Simulation summary

With r2SCAN, we obtain for V2RhPt [No. 65] a heat of formation of -0.53 eV/atom.

Calculations on a sheet of Ga2TeS [P63mc] (2 layers) with r2SCAN+D3(BJ) yield an energy of cleavage of 0.29 J/m2.

Calculations on Rb3CdNi2F9 [No. 164] with r2SCAN+U yield a shortest Ni–F bond length of 2.01 Å, a shortest Cd–F bond length of 2.21 Å and a shortest Rb–F bond length of 2.94 Å.

Calculations on a Hf2IrAl3(12-32) slab [No. 166] with r2SCAN yield a vacuum work function of 3.98 eV.

With HSE06+SOC, we obtain for electrons in Sr4AsNTe [Cmcm] a maximum S²σ/τ at 300 K of 2.7 ×10¹⁰ W/(m K² s), a maximum S²σ/τ at 600 K of 7.4 ×10¹⁰ W/(m K² s) and a maximum S²σ/τ at 900 K of 16 ×10¹⁰ W/(m K² s).

Calculations on MnNb3(PO4)6 [No. 1] with r2SCAN+U yield a heat of formation of -2.64 eV/atom.

Calculations on chromium incorporated on the silicon sublattice (Cr_Si) in γ-silicon nitride (8a position (0.12, 0.12, 0.12), optimal growth conditions for forming this defect) with r2SCAN with HSE06 band edges yield a formation energy E_f of the defect with charge +2 for a Fermi level at the top of the valence band of -0.17 eV, a formation energy E_f of the defect with charge +1 for a Fermi level at the top of the valence band of 0.93 eV, a formation energy E_f of the defect with charge 0 for a Fermi level at the top of the valence band of 2.18 eV, a formation energy E_f of the defect with charge -1 for a Fermi level at the top of the valence band of 5.53 eV, a formation energy E_f of the defect with charge -2 for a Fermi level at the top of the valence band of 9.96 eV and a formation energy E_f of the defect with charge -3 for a Fermi level at the top of the valence band of 15.32 eV.

Calculations on Ti2Rh [No. 139] (biaxially strained by +0.5% in the (100) plane) with r2SCAN+D3(BJ)-ATM yield an average volume per atom of 15.2 Å³/atom.